DFT results

Ag5Al in P-62m, (10-10) surface, 8.6 Å film; HSEsol (remark: doubtful: it includes the strain energy of another functional's geometry); surface energy: 1.14 J/m2
(001)-oriented MgRh₄Ge₆ surface in No. 121, 13.6 Å slab; HSE06 (remark: doubtful: it includes the strain energy of another functional's geometry); surface energy: 1.45 J/m2
(010)-oriented KMo₂O₂Cl₇ surface in No. 15, terminated by Cl (out of KCl₃), with O₂Cl₂, 2 Mo, 2 Cl, KCl₂ (out of KCl₃) and KCl₃ beneath; r2SCAN+U+rVV10; surface energy: 0.17 J/m2
(101)-oriented cobalt bromide surface in No. 62; r2SCAN+rVV10; surface energy: 0.26 J/m2
(001)-oriented Mg₄NiV₃P₁₆O₄₈ surface in No. 2; r2SCAN+U (remark: may be polar); surface energy: 0.92 J/m2
(100)-oriented Sb₃O₇F surface in No. 65, terminated by 2 O, with Sb₃O₃F beneath; r2SCAN; surface energy: 0.74 J/m2
(100)-oriented TaNiGe surface in No. 62, 9.3 Å slab; HSE06 (remark: doubtful: it includes the strain energy of another functional's geometry); surface energy: 2.96 J/m2
(100)-oriented ZrTa₂WC₄ surface in No. 119, 8.9 Å slab; HSE06 (remark: doubtful: it includes the strain energy of another functional's geometry); surface energy: 1.52 J/m2